Simulation summary

FeP3O11 (C2/c), at 300 K; r2SCAN+U; lattice heat conductivity 2.8 W/mK; isotopically pure lattice thermal conductivity 2.8 W/mK; κ$_{ph}$ with boundary scattering for 100 nm grains 2.1 W/mK; lattice component of thermal diffusivity 1.4 mm²/s; volumetric heat capacity at constant volume 1.94 MJ/(m³ K); heat-capacity-weighted anharmonic phonon linewidth as a percentage of frequency 1.8
V$_5$S$_6$ (P-31c, No. 163), evaluated at temperature T = 300 K; r2SCAN; lattice thermal conductivity (κ$_l$) along [100] 8.8 W/mK; b-axis lattice thermal conductivity 8.8 W/mK; lattice thermal conductivity along the c axis 12 W/mK
iridium(III) sulfide (R-3c, No. 167), evaluated at temperature T = 300 K; r2SCAN; lattice thermal conductivity (κ$_l$) along [100] 32 W/mK; b-axis lattice thermal conductivity 32 W/mK; lattice thermal conductivity along the c axis 33 W/mK
calcium tellurate (Pbcn, No. 60), evaluated at temperature T = 300 K; r2SCAN; lattice heat conductivity 5.6 W/mK; isotopically pure lattice thermal conductivity 5.7 W/mK; κ$_{ph}$ with boundary scattering for 100 nm grains 3.5 W/mK; lattice component of thermal diffusivity 2.5 mm²/s; volumetric heat capacity at constant volume 2.22 MJ/(m³ K); heat-capacity-weighted anharmonic phonon linewidth as a percentage of frequency 1.5
BeZn$_4$S$_5$ (I-4m2, No. 119), evaluated at temperature T = 600 K; r2SCAN; lattice thermal conductivity (κ$_l$) along [100] 9.1 W/mK; b-axis lattice thermal conductivity 9.1 W/mK; lattice thermal conductivity along the c axis 6.8 W/mK
indium oxychloride (Pmmn, No. 59), evaluated at temperature T = 300 K; r2SCAN+rVV10; lattice heat conductivity 7.7 W/mK; isotopically pure lattice thermal conductivity 7.7 W/mK; κ$_{ph}$ with boundary scattering for 100 nm grains 4.7 W/mK; lattice component of thermal diffusivity 4.2 mm²/s; volumetric heat capacity at constant volume 1.83 MJ/(m³ K); heat-capacity-weighted anharmonic phonon linewidth as a percentage of frequency 2.1
Ca2B2O5 (P212121), at 300 K; r2SCAN; lattice heat conductivity 3.4 W/mK; isotopically pure lattice thermal conductivity 3.4 W/mK; κ$_{ph}$ with boundary scattering for 100 nm grains 2.7 W/mK; lattice component of thermal diffusivity 1.5 mm²/s; volumetric heat capacity at constant volume 2.22 MJ/(m³ K); heat-capacity-weighted anharmonic phonon linewidth as a percentage of frequency 2.2
FeHfSbO6 (P42nm), at 600 K; r2SCAN+U; lattice thermal conductivity (κ$_l$) along [100] 5.6 W/mK; b-axis lattice thermal conductivity 5.6 W/mK; lattice thermal conductivity along the c axis 5.6 W/mK
Be2TeSe (I-42d), at 300 K; r2SCAN; lattice heat conductivity 42 W/mK; isotopically pure lattice thermal conductivity 66 W/mK; κ$_{ph}$ with boundary scattering for 100 nm grains 15 W/mK; lattice component of thermal diffusivity 25 mm²/s; volumetric heat capacity at constant volume 1.71 MJ/(m³ K); heat-capacity-weighted anharmonic phonon linewidth as a percentage of frequency 0.28
Ge$_3$O$_4$ (Pbam, No. 55), evaluated at temperature T = 300 K; r2SCAN; lattice heat conductivity 11 W/mK; isotopically pure lattice thermal conductivity 11 W/mK; κ$_{ph}$ with boundary scattering for 100 nm grains 7.1 W/mK; lattice component of thermal diffusivity 4.3 mm²/s; volumetric heat capacity at constant volume 2.50 MJ/(m³ K); heat-capacity-weighted anharmonic phonon linewidth as a percentage of frequency 1.9
AlNbO4 (Pbcn), at 600 K; r2SCAN; lattice thermal conductivity (κ$_l$) along [100] 4.0 W/mK; b-axis lattice thermal conductivity 2.4 W/mK; lattice thermal conductivity along the c axis 4.1 W/mK
CuCaO$_2$ (P4/mmm, No. 123), evaluated at temperature T = 300 K; r2SCAN; lattice thermal conductivity (κ$_l$) along [100] 12 W/mK; b-axis lattice thermal conductivity 12 W/mK; lattice thermal conductivity along the c axis 7.7 W/mK
AlYSr$_2$S$_5$ (Cmc2$_1$, No. 36), evaluated at temperature T = 300 K; r2SCAN; lattice heat conductivity 2.4 W/mK; isotopically pure lattice thermal conductivity 2.4 W/mK; κ$_{ph}$ with boundary scattering for 100 nm grains 1.8 W/mK; lattice component of thermal diffusivity 1.5 mm²/s; volumetric heat capacity at constant volume 1.57 MJ/(m³ K); heat-capacity-weighted anharmonic phonon linewidth as a percentage of frequency 1.8
UCuBa$_2$O$_6$ (I4/m, No. 87), evaluated at temperature T = 300 K; r2SCAN; lattice thermal conductivity (κ$_l$) along [100] 2.3 W/mK; b-axis lattice thermal conductivity 2.3 W/mK; lattice thermal conductivity along the c axis 1.8 W/mK
Cr2S3 (P-31c), at 600 K; r2SCAN; lattice heat conductivity 6.4 W/mK; isotopically pure lattice thermal conductivity 6.4 W/mK; κ$_{ph}$ with boundary scattering for 100 nm grains 4.5 W/mK; lattice component of thermal diffusivity 2.8 mm²/s; volumetric heat capacity at constant volume 2.31 MJ/(m³ K); heat-capacity-weighted anharmonic phonon linewidth as a percentage of frequency 1.3
PdNi$_3$Ti$_2$HfAs$_4$ (Pm, No. 6), evaluated at temperature T = 300 K; r2SCAN (remark: metallic, and in good metals electrons carry most of the heat; the lattice part leaves out scattering by electrons, so may be too high); lattice heat conductivity 4.5 W/mK; isotopically pure lattice thermal conductivity 4.5 W/mK; κ$_{ph}$ with boundary scattering for 100 nm grains 2.7 W/mK; lattice component of thermal diffusivity 1.8 mm²/s; volumetric heat capacity at constant volume 2.48 MJ/(m³ K); heat-capacity-weighted anharmonic phonon linewidth as a percentage of frequency 1.2